First-principles data

PdCuSe2 [P-1, triclinic]
functional: r2SCAN
resistivity times mean free path along worst axis: 80.8 ×10⁻¹⁶ Ω m²

Cu6TlS4 [I4/mmm, tetragonal]
functional: r2SCAN
resistivity times mean free path along worst axis: 142 ×10⁻¹⁶ Ω m²

Ir8Nb [I4/mmm, tetragonal]
functional: r2SCAN
resistivity times mean free path along worst axis: 9.82 ×10⁻¹⁶ Ω m²

RhMo2B2 [Immm, orthorhombic]
functional: r2SCAN
resistivity times mean free path along worst axis: 18.1 ×10⁻¹⁶ Ω m²

Au4AgCu3 [Pmma, orthorhombic]
functional: r2SCAN
resistivity times mean free path along worst axis: 10.6 ×10⁻¹⁶ Ω m²

Ga3Pd12W [P4/mmm, tetragonal]
functional: r2SCAN
resistivity times mean free path along worst axis: 48.2 ×10⁻¹⁶ Ω m²

Bi6ZnBa2 [C2/m, monoclinic]
functional: r²SCAN+rVV10
resistivity times mean free path along worst axis: 30.8 ×10⁻¹⁶ Ω m²

ScYLaTe3 [P21/m, monoclinic]
functional: r²SCAN+rVV10
resistivity times mean free path along worst axis: 80.5 ×10⁻¹⁶ Ω m²
spin polarisation of current: 14 %